Compound	Symmetry	Method	Remark	Result
Ba2SrMoO6	R-3	r²SCAN	-	volume of the conventional unit cell (hexagonal axes) 473.1 Å³; number of atoms in the cell 30
AuNa₂RbS₂	C2/c	HSE	-	conventional cell volume (24 atoms) 653.8 Å³
MgCa₄SrSe₆	C2/m	HSE	-	volume of the conventional unit cell 624.6 Å³; number of atoms in the cell 24
Mo₂W₅Nb	I4/mmm	GGA-PBEsol	-	volume of the conventional unit cell 252.6 Å³; number of atoms in the cell 16
TaCaO₃	Pnma	r²SCAN	-	conventional cell volume 244.2 Å³; number of formula units Z 4; volume per atom 12.21 Å³
Co₂V	C2/m	GGA-PBEsol	-	unit cell volume 65.16 Å³; number of atoms in the cell 6; volume per atom 10.86 Å³
PbSnCs₄Cl₁₂	P4/mmm	GGA-PBEsol	-	volume of the unit cell 556.5 Å³; number of atoms in the cell 18
CrRb₃Te₄	I-43m	MACE-MPA-0 (machine-learned potential)	-	conventional cell volume 703.2 Å³; number of formula units Z 2
HgLiTlTe₂	I-4m2	GGA-PBEsol	-	volume of the unit cell (Z = 2) 285.0 Å³
Bi₄SnSr	C2/m	r2SCAN+rVV10	-	unit cell volume 807.6 Å³; number of formula units Z 4; volume per atom 33.65 Å³
RhNbBaAs₂	I-4m2	GGA-PBEsol	-	unit cell volume 219.4 Å³; number of formula units Z 2
Hf₂N₂Se	P6₃/mmc	GGA-PBEsol	-	unit cell volume 145.6 Å³; number of atoms in the cell 10
SnSi₅C₂Ge₄	Cm	PET-MAD-S 1.6 (machine-learned potential)	-	unit cell volume 434.3 Å³; number of formula units Z 2
Ga4Ge3O12	C2/m	r²SCAN	-	unit cell volume (Z = 2) 388.4 Å³
InAg₂NaCl₆	R3	MACE-MPA-0 (machine-learned potential)	-	cell volume (hexagonal axes, Z = 3) 773.5 Å³; volume per atom 25.78 Å³
orthorhombic SrH₂	-	PET-OMat-S+D3(BJ) (machine-learned potential)	-	unit cell volume (12 atoms) 172.3 Å³
GaNiCoHf	Imm2	r²SCAN	doubtful: a missing or small moment may come from starting with too little spin, or none	unit cell volume 107.8 Å³; number of atoms in the cell 8
Ba3In2P4	C2/c	GGA-PBE	-	volume of the unit cell (Z = 4) 1104 Å³
In2NP	Pmn21	r²SCAN	-	unit cell volume 160.8 Å³; number of formula units Z 2
PdPtBa₄	C2/m	HISS	-	unit cell volume 567.0 Å³; number of atoms in the cell 12; volume per atom 47.25 Å³
BiInS₂	P2₁/m	r²SCAN	-	volume of the unit cell (8 atoms) 207.8 Å³
Pd₃NiAs₈	R-3	r²SCAN	-	cell volume V (hexagonal axes) 635.8 Å³; number of formula units Z 3
Ga₃Ge₂	P4/mbm	GGA-PBE	-	cell volume V 197.4 Å³; number of formula units Z 2; volume per atom 19.74 Å³
Sc2Co5IrB4	Cmmm	r²SCAN	-	cell volume V 252.8 Å³; number of formula units Z 2